Calculated properties

compound & space group & functional & result \\
\hline
GaIn$_3$Sb$_4$ & Amm2 & GGA-PBEsol & unit cell volume 529.8 Å³; number of formula units Z 2; volume per atom 33.11 Å³ \\
Ba4CuZn & P4/mmm & r²SCAN & unit cell volume (Z = 1) 253.5 Å³; volume per atom 42.25 Å³ \\
CuBe$_2$AlS$_4$ & I$\bar{4}$ & r²SCAN & unit-cell volume 260.5 Å³; number of formula units Z 2 \\
Ti2Ga2SnGe & P4mm & SevenNet-l3i5 (machine-learned potential) & unit cell volume 107.8 Å³; number of atoms in the cell 6 \\
HfReSi & P$\bar{6}$2m & GGA-PBE & unit cell volume 143.0 Å³; number of atoms in the cell 9; volume per atom 15.89 Å³ \\
ScHfAl & Cmmm & r²SCAN & unit-cell volume (12 atoms) 242.3 Å³ \\
Cs$_2$CrH$_4$F$_{10}$ & P2$_1$/c & r2SCAN+U & volume of the unit cell 497.1 Å³; number of atoms in the cell 34 \\
Hf$_2$V$_3$Re & P6$_3$/mmc & r²SCAN & conventional cell volume (Z = 2) 195.8 Å³; volume per atom 16.32 Å³ \\
Hf2NiAs2 & P63/mmc & r²SCAN & unit-cell volume 169.4 Å³; number of atoms in the cell 10; volume per atom 16.94 Å³ \\
PbMg$_4$Se$_5$ & Imm2 & PET-OMat-S+D3(BJ) (machine-learned potential) & unit cell volume (Z = 2) 562.9 Å³; volume per atom 28.15 Å³ \\
Cs2SeCl4Br2 & I4/mmm & GGA-PBEsol & conventional cell volume 563.8 Å³; number of atoms in the cell 18 \\
Sc$_2$TeS & P6$_3$/mmc & GGA-PBEsol & unit cell volume 161.6 Å³; number of formula units Z 2; volume per atom 20.20 Å³ \\